r²SCAN+DMFT at 600 K with a fixed double counting predicts that Mn₅B₆ [Cmmm, no. 65] has a proportion of states on the magnetic ions at the poorer edge of the DMFT band gap, defined as 0 if the gap is absent or set by a broad band of 0.00 %.
r²SCAN gives KHgZnF6 [P-31c] a DOS at the Fermi level of 0.49 per eV per atom.
r²SCAN gives CsSc₄FeOsTe₂ [P4/mmm, no. 123] a bulk modulus of 36 GPa.
SOGGA gives Rb₂KAu₃Bi₂ [R3̄m, no. 166] a ΔE_f of -0.25 eV/atom.
r²SCAN with HSE06 band edges predicts that a Ca vacancy in B1 CaO has a ZPL of the conduction-band-to-defect transition (initial charge state -1) of 3.88 eV, a relaxation energy E_rel (electron capture, initial charge -1) of 0.92 eV, a ⟨ħω⟩ (e⁻ capture, initial q = -1) of 50 meV, a lower bound on the Huang–Rhys factor S for electron capture in charge state -1 of 18.3, a classical activation energy for non-radiative electron capture by a centre of charge -1 of 2.39 eV and a luminescence peak if a centre of charge -1 captures an electron radiatively of 2.96 eV.
r²SCAN+rVV10 with HSE06 band edges predicts that Ho substituting for Ag in K₂AgAs₃Se₆ [P2₁/c, no. 14] (optimal growth conditions for forming the defect) (remark: further charges may be stable) has a charge-state +2 formation energy (E_F at the VB maximum) of 0.43 eV, a charge-state +1 formation energy (E_F at the VB maximum) of 1.21 eV and a charge-state 0 formation energy (E_F at the VB maximum) of 1.88 eV.
r²SCAN with HSE06 band edges predicts that Y on Tb's site in Tb2S3 [Pnma] (site 4c at 0.01 0.25 0.19, in the growth that favours it most) has a charge-state +2 formation energy (E_F at the VB maximum) of 0.59 eV and a charge-state 0 formation energy (E_F at the VB maximum) of -0.01 eV.
r²SCAN+rVV10 predicts that amorphous Al73La27 oxynitride with 17% N (remark: a learned potential made the glass) has a c_v (harmonic, 500 K) of 0.646 J/(g K) and a c_v (harmonic, 600 K) of 0.674 J/(g K).
r²SCAN+rVV10 predicts that Cs₄CdSb₂Cl₁₂ [R3̄m, no. 166] has a density of states effective mass for electrons of 1.1 m0, an electron effective density of states (Nc) at 300 K of 2.9e+19 cm⁻³, an energy distance from the lowest conduction band to the next of 0.97 eV, a hole eff. mass of 1.4 m0, a density of states effective mass of holes of 4.1 m0 and a VB effective density of states at 300 K of 2.1e+20 cm⁻³.
r²SCAN gives CuV₂Te₂O₁₀ [P1̄, no. 2] a C45 of 11.9 GPa, a C46 of 3.4 GPa and a C56 of 5.8 GPa.
HSE06 gives Pb₂SnZn₂Se₅ [I4mm, no. 107] a theoretical min. direct gap of 1.311 eV.
r²SCAN predicts that Sc6GeTe2 [Pnma] has a D(E_F) with spin-orbit interaction of 0.64 per eV per atom.
Boltzmann equation in PET-MAD, on a structure that the potential relaxed and DFT didn't predicts that KLuMg₆S₈ [P3̄m1, no. 164] (temperature: 300) has a coherence (tunnelling) conductivity normalised to total κ_L at 300 K (BTE, MLIP force constants) of 2.00 %, a 4-phonon scattering normalised by total scattering for heat-transporting modes at 300 K (phonon Boltzmann equation, MLFF) of 10.0 %, a phonon MFP at 50% of cumulative κ_L at 300 K from the Boltzmann transport equation with an MLIP of 30.9 nm, a lattice thermal conductivity κ_a at 300 K (Boltzmann transport, ML potential) of 13.38 W/(m K), a phononic thermal conductivity κ_ph parallel to the crystallographic b axis at 300 K from the BTE with a machine learning potential (MLP) of 13.38 W/(m K) and a MLIP-based BTE lattice thermal conductivity along c at 300 K of 2.80 W/(m K).
r²SCAN+rVV10 gives Mg₃TeSe₂ [Imm2, no. 44] a magnetic moment of 0.00 Bohr magnetons per atom.
r²SCAN + spin-orbit coupling predicts that holes in the valence band of CdCl2-type CdBr₂ [R3̄m, no. 166] has a Seebeck coefficient (1e+18 cm⁻³ doping, 600 K) of 820 uV/K, a Seebeck coefficient (1e+19 cm⁻³ doping, 600 K) of 622 uV/K, a Seebeck coefficient (1e+20 cm⁻³ doping, 600 K) of 424 uV/K and a Seebeck coefficient (1e+21 cm⁻³ doping, 600 K) of 228 uV/K.
r²SCAN+rVV10 gives t-HfO₂(100) covered by CuBSe₂(101) a work of separation of 0.830 J/m2, a minimum distance across the interface d_min of 1.94 Å and an interfacial dipole shift of 1.00 eV.